DFT results

LaYRh2In4 [#38] by r²SCAN → product of resistivity and electron mean free path along the least favourable axis 20.8 ×10⁻¹⁶ Ω m²
Sc2IrPd3Sn4 [#115] by r²SCAN → product of resistivity and electron mean free path along the least favourable axis 22.4 ×10⁻¹⁶ Ω m²
ZrCo6Ga6 [#71] by r²SCAN → product of resistivity and electron mean free path along the least favourable axis 114 ×10⁻¹⁶ Ω m²
Ni4AlSi2 [#11] by r²SCAN → product of resistivity and electron mean free path along the least favourable axis 21.5 ×10⁻¹⁶ Ω m²
BaPt2In2 [#129] by r²SCAN → product of resistivity and electron mean free path along the least favourable axis 40.9 ×10⁻¹⁶ Ω m²
Pb2MgIrO6 [#14] by r²SCAN → product of resistivity and electron mean free path along the least favourable axis 362 ×10⁻¹⁶ Ω m²
AcRhSnO6 [P-31c] by r²SCAN → product of resistivity and electron mean free path along the least favourable axis 329 ×10⁻¹⁶ Ω m², current spin polarisation P -100 %
LaTi2Ir2 [#139] by r²SCAN → product of resistivity and electron mean free path along the least favourable axis 19.0 ×10⁻¹⁶ Ω m²
Sc2Ir2Zn [C2/c] by r²SCAN → product of resistivity and electron mean free path along the least favourable axis 36.2 ×10⁻¹⁶ Ω m²
SrIn6 [P4/nbm] by r²SCAN → product of resistivity and electron mean free path along the least favourable axis 34.8 ×10⁻¹⁶ Ω m²
La3Pd3Ge8 [#12] by r²SCAN → product of resistivity and electron mean free path along the least favourable axis 37.6 ×10⁻¹⁶ Ω m²
Co2Pd2Pt5 [P-1] by r²SCAN → product of resistivity and electron mean free path along the least favourable axis 13.6 ×10⁻¹⁶ Ω m², current spin polarisation P 19 %